Rh4Ni2Zr2B (space group I4/mmm) / r²SCAN / colour parameter L*: 79 / CIELAB a*: -1 / yellowness (b*): -1 / chroma C*: 2
Ni14MoTa (space group P4/mmm) / r²SCAN / number of 5d electrons per tantalum atom in filled states: 4.1 / Ta 5d-band center vs. E_F (occupied states): -3.72 eV / number of 4d electrons per molybdenum atom in filled states: 5.4 / Mo 4d-band center vs. E_F (occupied states): -3.62 eV / number of 3d electrons per nickel atom in filled states: 8.8 / Ni 3d-band center vs. E_F (occupied states): -2.18 eV
Ga2Ca3P4 (space group C2/c), Ga vacancy (V_Ga) / r²SCAN with HSE06 band edges (remark: further charges may be stable) / transition level (+/-) above E_v: 0.37 eV / transition level (+/-) below E_c: 1.32 eV / transition level (-/3-) above E_v: 0.71 eV / transition level (-/3-) below E_c: 0.98 eV
ordered Hg0.5Zn0.5Se0.5S0.5 (space group R3m) / HSE06 with spin–orbit coupling / thermoelectric power of the undoped crystal parallel to the a axis at 900 K: -419 μV/K / undoped thermopower at 900 K with ∇T along c: -527 μV/K
BiOS (space group I4/mmm) / the study of doping limits (r²SCAN+rVV10, against HSE06's band edges) / n-type doping limit (E_CBM − E_F): -0.39 eV / p-type doping limit above the VBM: 0.10 eV
orthorhombic ZrSi2(010)/tetragonal AgLaOS(001) interface / r²SCAN+rVV10 / shortest film–substrate distance: 2.60 Å
NbHf2Te6 (space group P-31m), P-31m order with 33% unlike pairs / r²SCAN+D3(BJ) / mean density of states in a window of roughly ±0.4 eV centred on E_F: 0.411 states/eV per atom / energy measured from that of the P-31m ordering with an unlike-pair fraction of 67%: -7.582 meV per atom
cobalt hydroxychloride (space group C2/m) / r²SCAN+U / net magnetic moment μ: 0.33 μ_B/atom
Co7Nb2 (space group Fmmm) / r²SCAN / Nb-4d N(E_F) per eV per Nb atom: 0.79 / Co-3d N(E_F) per eV per Co atom: 0.95
Heusler Cu2ZrAl (space group Fm-3m) / r²SCAN / mean Bader atomic volume of copper: 17.2 Å^3 / mean Bader atomic volume of zirconium: 13.8 Å^3 / mean Bader atomic volume of aluminum: 11.5 Å^3
NiSnF4 (space group P-1) / r²SCAN+U / mean Bader atomic volume of nickel: 8.9 Å^3 / mean Bader atomic volume of tin: 19.9 Å^3 / mean Bader atomic volume of fluorine: 12.9 Å^3
Sc4Zr2Ti3Al19 (space group P4/mmm), (117) surface / r²SCAN+rVV10 / surface energy σ: 1.62 J/m2
Y2Rh2Zn (space group Immm) / r²SCAN / Y-4d N(E_F) per eV per Y atom: 0.55 / Rh-4d N(E_F) per eV per Rh atom: 0.30 / Zn-3d N(E_F) per eV per Zn atom: 0.012
delafossite CuLaO2 / r²SCAN / percentage change in lattice constant a for a volume change of 1%: 0.39 / Δc/c_0 in percent at a ΔV/V_0 of 1%: 0.23
C18H20Ag2N4O6S2 (space group P-1) / r²SCAN+rVV10 / number of 2p electrons per nitrogen atom in filled states: 3.9 / DOS-weighted average of E − E_VBM over occupied N 2p states: -4.56 eV / number of 1s electrons per hydrogen atom in filled states: 0.7 / DOS-weighted average of E − E_VBM over occupied H 1s states: -5.83 eV / number of 3p electrons per sulfur atom in filled states: 1.5 / DOS-weighted average of E − E_VBM over occupied S 3p states: -7.83 eV
RaOHBr (space group Pnma) / r²SCAN with spin–orbit coupling / hole-band spin splitting: 0.00 meV / α (VB spin splitting): 0.00 eV Å / spin-splitting energy ΔE (CB): 0.00 meV / spin-splitting coefficient α for conduction electrons: 0.00 eV Å
Ni2BaF8 (space group C2) / r²SCAN+U / number of 5p electrons per barium atom in filled states: 6.0 / DOS-weighted average of E − E_VBM over occupied Ba 5p states: -9.49 eV / number of 3d electrons per nickel atom in filled states: 7.9 / DOS-weighted average of E − E_VBM over occupied Ni 3d states: -3.22 eV / number of 2p electrons per fluorine atom in filled states: 5.6 / DOS-weighted average of E − E_VBM over occupied F 2p states: -2.70 eV
Bi2Pd2Sr (space group P2_1/m) / r²SCAN+rVV10 / bulk elastic modulus: 75 GPa
β-Mn-type Al2Mo3C(211) surface / r²SCAN / surface energy σ: 2.29 J/m2
Ba2MgRh (space group R3m) / r²SCAN+rVV10 / ρλ along the worst axis: 37.0 ×10⁻¹⁶ Ω m² / degree of transport spin polarisation: -5 %
CuPbAsO4 (space group P-1) / HSEsol / E_form: -1.19 eV per atom
VY2O5 (space group P2_12_12_1) / HSE06 / maximum absolute local magnetic moment on V (atomic-sphere integration): 0.75 Bohr magnetons
ZrCuRbS3 (space group Cmcm) / r²SCAN shifted to the HSE06 gap / n(0): 2.59 / ε_∞: 6.73 / index of refraction at 589 nm: 2.95 / birefringence Δn at long wavelengths: 0.428 / Δn at 589 nm: 0.637 / photon energy at which the direct absorption coefficient reaches 1 μm⁻¹: 1.54 eV
Eu4B4O11F2 (space group C2/c) / r²SCAN / net magnetic moment μ: 1.14 μ_B/atom
ordered Hf0.5Zr0.5Al3 (space group P4/mmm), spin-orbit: if heavy / the Boltzmann equation for a metal (on r²SCAN's electron-phonon coupling, with PBEsol's spin-orbit correction) / phonon-limited electrical resistivity at room temperature (r2SCAN, including any spin-orbit correction): 10.99 μΩ cm / ρ_ph(300 K) along the best-conducting direction (r2SCAN, SOC-corrected where applicable): 10.45 μΩ cm / resistivity along the most resistive direction divided by that along the least resistive (r²SCAN, any spin-orbit correction included): 1.17 / electronic mean free path ℓ at room temperature from r²SCAN, with any spin–orbit coupling correction included: 15.4 nm / r2SCAN Drude scattering time τ of electrons at room temperature, including any SOC correction: 19.8 fs / ρ(300 K) for 8 nm × 8 nm wire (r2SCAN, SOC-corrected where applicable): 31.2 μΩ cm
cubic YPt2(100)/monoclinic Y2MoO6(010) interface, lattice match 3 / r²SCAN+rVV10 (remark: this method failed a lab check: work of separation) / work of separation W_sep: 1.99 J/m2
Sc2NiGe (space group P21/m) / r²SCAN / g(E_F): 0.17 per eV per atom
Ga5CuCo4(110) surface (space group P4/mmm), 6.0 Å film / r²SCAN (remark: doubtful) / mean density of states in a window of roughly ±0.2 eV centred on E_F: 0.478 states/eV per atom / spin polarization near the Fermi level: -5.42 % / largest atomic spin magnetic moment: 1.494 Bohr magnetons
Pr3Si2O7Cl3 (space group P2_1) / r²SCAN / n (E ∥ b): 1.873
Pt6VHf (space group P4/mmm) / r²SCAN / abs(C_Q) for V: 0.886 MHz / frequency of the uppermost V NQR line: 0.190 MHz
CsBH2F2 (space group P-4m2), Pmm2 order with 67% unlike pairs / PBEsol / static k value: 5.4
Zr5CS5 (space group C2/m) / r²SCAN / nearest-neighbour Zr–C distance: 2.23 Å / nearest-neighbour Zr–S distance: 2.56 Å